Simulation summary

Calculations on holes in Ag2In2TeS3 [C2] with HSE06+SOC yield a S at carrier concentration 1e+18 cm⁻³ and T = 600 K of 635 μV/K, a S at carrier concentration 1e+19 cm⁻³ and T = 600 K of 439 μV/K, a S at carrier concentration 1e+20 cm⁻³ and T = 600 K of 260 μV/K and a S at carrier concentration 1e+21 cm⁻³ and T = 600 K of 128 μV/K.
With hybrid DFT (HSE06), we obtain for tetragonal AgAuGaAlTe4 [I-4] a calculated direct gap Eg^dir of 1.19 eV.
Calculations on the (1 0 1) face of tetragonal RhPt4 [I4/m] (outermost layer Pt, subsurface Pt, Pt and Pt and, on the other side, outermost layer Rh, subsurface Pt) with DFT (r2SCAN) yield a mean specific surface energy of 2.15 J m⁻² and a mean tensile surface stress averaged over in-plane directions of 2.9 N/m.
With hybrid DFT (HSE06), we obtain for matlockite-type CaHCl a calculated direct gap Eg^dir of 4.97 eV and a calculated E_gap with SO coupling of 4.97 eV.
Calculations on orthorhombic ordered SnSe0.5S0.5 [Pmc21] with r²SCAN+rVV10 yield a bulk modulus B of 32 GPa.
Calculations on Ra2CrUO6 [Fm-3m] with r²SCAN+U yield a saturation magnetisation μ_0M_s of 0.16 T.
With r²SCAN with HSE06 band edges, we obtain for the Si(001)–TiGe2 interface an electron injection barrier of 0.281 eV and a hole injection barrier of 0.838 eV.
With DFT (r2SCAN), we obtain for tetragonal CoIr8 [I4/mmm] a 3d-projected electron count per Co site in the occupied bands of 7.7, a centre of gravity of the occupied Co 3d states with respect to the Fermi energy of -2.59 eV, a 5d-projected electron count per Ir site in the occupied bands of 7.8 and a centre of gravity of the occupied Ir 5d states with respect to the Fermi energy of -3.95 eV.
Calculations on the (0 1 1) face of triclinic K2U3O8(IO3)4 [P-1] (outermost layer K, subsurface O, from the bulk band edges) with hybrid DFT (HSE06) yield a surface electron affinity χ of 2.31 eV.
Calculations on rhombohedral ScHfNSe2 [R-3m] (NM calculation) with r²SCAN+rVV10 yield a density ρ of 6.91 g/cm^3 and an energy of cohesion of 6.13 eV/atom.
With DFT (r2SCAN), we obtain for trigonal PuZn2P2 [P-3m1] an average net Bader charge per Pu atom of 1.37 e, an average net Bader charge per Zn atom of 0.59 e and an average net Bader charge per P atom of -1.28 e.
Calculations on tetragonal La8O8Te3Se [P4/mmm] with DFT (r2SCAN) yield a high-frequency dielectric constant of 6.02, an ionic contribution to the dielectric constant of 17.4, a refractive index (RI) of 2.45, a birefringence δ of 0.176, a below-gap reflectance of 0.177 and an electronic polarizability of 65.8 Å³ per formula unit.
Calculations on a random substitutional alloy of Zn0.511Mg0.489Te [F-43m] with r²SCAN+rVV10 yield an average nearest-neighbor distance d(Mg–Te) of 2.77 angstrom and an average nearest-neighbor distance d(Zn–Te) of 2.65 angstrom.
Calculations on monoclinic MgAmSi2O6 [C2/c] with r²SCAN shifted to the HSE06 gap yield a long-wavelength refractive index of 1.81, a high-frequency dielectric constant of 3.28, a real refractive index (589 nm) of 1.86, an optical anisotropy Δn in the long-wavelength limit of 0.026, a birefringence at 589 nm of 0.027 and a direct absorption onset at α = 1 μm⁻¹ of 3.35 eV.
With DFT (r2SCAN), we obtain for monoclinic Cu2Ag5 [C2/m] a R at λ = 450 nm of 63 %, a R at λ = 550 nm of 81 %, a R at λ = 633 nm of 92 % and a R at λ = 650 nm of 93 %.
With DFT (r2SCAN), we obtain for K6MgSi8 [P212121] a formation energy of -0.10 eV/atom.
With DFT (r2SCAN), we obtain for monoclinic Ba2Ga2Al [C2/m] an EFG tensor eigenvalue Vzz for Al of -0.90 ×10²¹ V/m², an asymmetry parameter of the electric field gradient at Al of 0.65, a magnitude of the Al quadrupole coupling constant of 3.21 MHz and a highest Al NQR frequency of 0.899 MHz.
With r²SCAN+rVV10, we obtain for rhombohedral AuIrTe2 [R-3m] a hull distance of 124 meV per atom, an energy of cohesion of 4.24 eV/atom, a density ρ of 9.99 g/cm^3 and an E_form (SOC) of -0.100 eV/atom.
With SG4, we obtain for tetragonal PtAu [P4/nmm] a N(E) within ~0.2 eV of EF of 0.980 states/eV per atom, a ⟨vF⟩ of 3.826 10⁵ m/s and an energy relative to the CuPt-type phase of 3.25 meV per atom.
With r²SCAN+rVV10, we obtain for GeSbP [Pm] an E(VB) − E(VB−1) of 0.20 eV.
With DFT (r2SCAN), we obtain for monoclinic Ba3CuTa2O9 [C2/m] a magnitude of the Cu spin magnetic moment with spin-orbit coupling of 0.71 Bohr magnetons.
With r²SCAN+rVV10 and r²SCAN, we obtain for claudetite II (As2O3) [P21/c] an electron Fröhlich parameter αe of 2.22, an electron-polaron binding energy Eb of 137 meV, an electron polaron effective mass of 1.6 m₀, a Fröhlich coupling constant α for holes of 2.80, a binding energy of the hole polaron of 178 meV and a hole polaron effective mass of 3.0 m₀.
With HISS, we obtain for rock-salt TiC [Fm-3m] (remark: without LO-TO splitting) a maximum zone-center phonon frequency (no LO-TO splitting) of 527 cm⁻¹.
Calculations on tetragonal Y2MgPd4Ga3 [P-4m2] with DFT (r2SCAN) yield an average net Bader charge per Y atom of 1.78 e, an average net Bader charge per Mg atom of 1.54 e, an average net Bader charge per Pd atom of -1.22 e and an average net Bader charge per Ga atom of -0.07 e.
Calculations on triclinic Cu3OF5 [P1] with DFT (r2SCAN) yield a net spin moment of 0.11 μB per atom.
With r²SCAN+U, we obtain for LaNiF5 [C2/c] a mean vibrational wavenumber of the La sublattice of 144 cm⁻¹, a mean vibrational wavenumber of the Ni sublattice of 236 cm⁻¹ and a mean vibrational wavenumber of the F sublattice of 258 cm⁻¹.
With r²SCAN+rVV10, we obtain for monoclinic SrPbO2 [P21/c] a net spin moment of 0.00 μB per atom.
Calculations on orthorhombic BaAuPuS3 [Cmcm] with DFT (r2SCAN) yield a VBM-referenced center of mass of the occupied Pu 5f partial DOS of -0.95 eV, a 3p-projected electron count per S site in the occupied bands of 4.8 and a VBM-referenced center of mass of the occupied S 3p partial DOS of -3.52 eV.
With hybrid DFT (HSE06), we obtain for tetragonal YBiO4 [I41/amd] a calculated VBM–CBM gap of 2.55 eV.
With DFT (r2SCAN), we obtain for tetragonal ScRh4Ge6 [I-42m] an imaginary dielectric function ε2 (interband only) at 0.5 eV of 36, an imaginary dielectric function ε2 (interband only) at 0.75 eV of 25, an imaginary dielectric function ε2 (interband only) at 1 eV of 20, an imaginary dielectric function ε2 (interband only) at 1.25 eV of 14, an imaginary dielectric function ε2 (interband only) at 1.5 eV of 14 and an imaginary dielectric function ε2 (interband only) at 2 eV of 19.
With DFT (r2SCAN), we obtain for Na2Ti3O7 [P21/m] (at 300 K) a frequency at 90% cumulative lattice thermal conductivity for 100 nm grains of 511 cm⁻¹.
With HSE06+SOC, we obtain for the GaSb/Ga0.1875Al0.8125Sb heterojunction, coherently strained to (001)-oriented GaAs0.25Sb0.75 an electron barrier from the first layer into the second layer of 0.138 eV, a hole barrier from the first layer into the second layer of 0.372 eV, a calculated band gap of the first layer of 0.679 eV and a calculated band gap of the second layer of 1.19 eV.